DFT results

| Compound | Symmetry | Case | measured | Method | Remark | Result |
|---|---|---|---|---|---|---|
| thiospinel Rh2NiS4(110) surface | - | NiRhS2-terminated, with RhS2 beneath | - | r²SCAN | - | electron work function 5.35 eV |
| Ni2Nb3Ta | Amm2, no. 38 | - | - | HSE | without LO-TO splitting | highest optical phonon frequency at Γ 257 cm⁻¹ |
| Ca2TeF2 | I4/mmm | - | - | r²SCAN | - | Pugh's ductility index (B/G) 1.89; longitudinal elastic wave velocity (vl) 4.92 km/s; speed of sound (transverse waves) 2.74 km/s; average sound speed v_avg 3.05 km/s; T_Debye 337 K; minimum lattice thermal conductivity κ_min 0.80 W m-1 K-1 |
| PdMgSrSi2(100) surface | I-4m2, no. 119 | 6.3 Å slab | - | r²SCAN | - | density of states within about 0.2 eV of the Fermi energy 0.377 states/eV per atom |
| Ni4BP | C2/c | - | - | r²SCAN | - | imaginary dielectric function ε2 (interband only) at 3 eV 12; imaginary dielectric function ε2 (interband only) at 5 eV 8.0 |
| Ru4ThAs10P2 | C2/m, no. 12 | - | - | HSE | - | computed smallest direct gap 0.91 eV |
| Ga2CuAgO4 | P-6m2, no. 187 | - | - | r²SCAN | - | phonon free energy at 50 K 63 meV atom⁻¹; phonon free energy at 100 K 61 meV atom⁻¹; phonon free energy at 200 K 50 meV atom⁻¹; phonon free energy at 298 K 32 meV atom⁻¹; phonon free energy at 600 K -60 meV atom⁻¹; phonon free energy at 1000 K -238 meV atom⁻¹ |
| SnMg3S4 | P4/mmm, no. 123 | - | - | HSE12s | - | cell volume per atom 19.5 Å3/atom |
| SrGaSbO | P63mc | holes | - | HSE06 with spin–orbit coupling | - | peak relaxation-time-normalized power factor at 900 K with S at least 100 μV K⁻¹ in absolute value 18 ×10¹⁰ W/(m K² s) |
| Si3GeSn2 | I-4m2, no. 119 | - | - | GGA-PBEsol | - | incompressibility 67 GPa |
| diamond-cubic germanium | Fd-3m, no. 227 | Sn-Bi pair (Sn_Ge–Bi_Ge) | - | HSE | - | μ_spin(q = +1) 0 μ_B |
| amorphous Si2N2O | - | Pb on Si's site, mean over sites | - | HSE | this method failed its lab check in oxides; a learned potential made the glass | (0/-1) level relative to the valence band maximum 2.42 eV; (0/-1) level's depth below the conduction band minimum 2.27 eV; (-1/-2) level relative to the valence band maximum 2.02 eV; (-1/-2) level's depth below the conduction band minimum 2.67 eV; (0/-2) level relative to the valence band maximum 2.22 eV; (0/-2) level's depth below the conduction band minimum 2.47 eV |
| Ca3Mg4Sc | P4/mmm | (110) surface, 10.7 Å film | - | MS-B86bl | doubtful: it includes the strain energy of another functional's geometry | surface formation energy 0.66 J/m2 |
| In2AgNi2Pd3 | R3m, no. 160 | - | - | SevenNet-0 (machine-learned potential) | - | cell volume per atom 16.0 Å3/atom |
| Pb8In15GaO40 | Cm | - | - | r²SCAN | - | calculated density 7.16 g/cm3; ΔE vs. competing phases 50 meV atom⁻¹; cohesive energy 4.18 eV per atom |
| Y6P2TeS3 | C2/m, no. 12 | - | - | r²SCAN | - | yttrium 4d occupation number per atom 2.1; phosphorus 3p occupation number per atom 3.9; occupied P 3p band centre relative to EF -3.51 eV; tellurium 5s occupation number per atom 1.6; occupied Te 5s band centre relative to EF -12.88 eV; tellurium 5p occupation number per atom 4.5 |
| BaRbAs3 | C2/m, no. 12 | - | - | r2SCAN+rVV10 | - | m*_DOS (electrons) 3.2 m_e; effective DOS Nc (T = 300 K) 1.5e+20 per cm³; energy distance from the lowest conduction band to the next 0.16 eV; hole eff. mass 2.5 m_e; density of states effective mass of holes 3.3 m_e; effective density of states for holes at T = 300 K 1.5e+20 per cm³ |
| R-3m Sr2NBr(10-14) on Pm-3m BaSnO3(110) | - | - | - | r2SCAN+rVV10 with HSE06 band edges | - | valence band lineup (Sr2NBr measured from BaSnO3) 2.50 eV; conduction band lineup (Sr2NBr measured from BaSnO3) 2.80 eV |
| YIG garnet | - | - | C44 = 76.4 GPa (garnet, single crystal, 300 K) | r2SCAN+D4 | - | C33 271 GPa; C44 75.0 GPa; C66 75.0 GPa |
| Ba4Sc3UO12 | Im-3m | - | - | r²SCAN | - | uranium 5f occupation number per atom 2.5; occupied U 5f band centre relative to EF -2.61 eV; oxygen 2p occupation number per atom 5.0; occupied O 2p band centre relative to EF -1.85 eV |
| BaCO3 | C2/m | - | - | r²SCAN | - | electric field gradient Vzz at C 3.05 ×10²¹ V/m²; asymmetry parameter η of the C EFG tensor 0.08 |
| MoW5V4 | P4/mmm, no. 123 | - | - | r²SCAN | - | imaginary dielectric function ε2 (interband only) at 0.5 eV 42; imaginary dielectric function ε2 (interband only) at 0.75 eV 31; imaginary dielectric function ε2 (interband only) at 1 eV 31; imaginary dielectric function ε2 (interband only) at 1.25 eV 32; imaginary dielectric function ε2 (interband only) at 1.5 eV 29; imaginary dielectric function ε2 (interband only) at 2 eV 25 |
| monoclinic potassium hexabromotellurate | - | - | - | r2SCAN+rVV10 | - | m*_DOS (electrons) 0.88 m_e; effective DOS Nc (T = 300 K) 2.1e+19 per cm³; energy distance from the lowest conduction band to the next 0.01 eV; hole eff. mass 2.1 m_e; density of states effective mass of holes 2.8 m_e; effective density of states for holes at T = 300 K 1.2e+20 per cm³ |
| Sn2I3Cl | C2/m, no. 12 | - | - | r2SCAN+rVV10 | - | E_f -0.67 eV per atom |
| RuZn2Ga | P21/m | - | - | r²SCAN | - | ⟨V_Bader⟩(Ru) 17.7 Å3; ⟨V_Bader⟩(Zn) 12.3 Å3; ⟨V_Bader⟩(Ga) 13.0 Å3 |
| MnIn2AlO6 | R3 | - | - | r²SCAN | - | E_f -2.21 eV per atom |
| Au6AgPt | P4/mmm, no. 123 | - | - | r²SCAN | - | ρλ figure of merit along the worst transport axis 15.8 ×10⁻¹⁶ Ω m² |
| MoTl4F7 | C2/m, no. 12 | - | - | r2SCAN+U | - | E_above_hull 32 meV atom⁻¹; calculated density 7.02 g/cm3; DFT+SOC formation energy -2.141 eV per atom |
| Ag2PdF4 | I4/mmm | - | - | r²SCAN | - | optical dielectric constant 3.32; ionic part of the relative permittivity 3.83; refraction index 1.82; refractive index anisotropy (Δn) 0.047; R (below Eg) 0.085; electronic part of the polarisability (αel) 10.9 Å³ per formula unit |
| Ba2SiP2 | P21/c | (001) surface, ending in Si over Ba, from the bulk band edges | - | r2SCAN+rVV10 | - | surface electron affinity 2.44 eV |
| tetragonal ZnSiAs2(110)/tetragonal Si3Ge(112) [diamond structure (110)] heterointerface | - | - | - | r2SCAN+rVV10 with HSE06 band edges | not checked against measurements | valence band lineup (ZnSiAs2 measured from Si3Ge) -0.33 eV; conduction band lineup (ZnSiAs2 measured from Si3Ge) 0.54 eV |
| KBSe2 | R-3c, no. 167 | - | - | r2SCAN+rVV10 | - | potassium 3p occupation number per atom 6.0; mean energy of the filled potassium 3p states measured from the valence band edge -13.32 eV; boron 2p occupation number per atom 2.3; selenium 4p occupation number per atom 4.5; mean energy of the filled selenium 4p states measured from the valence band edge -2.29 eV |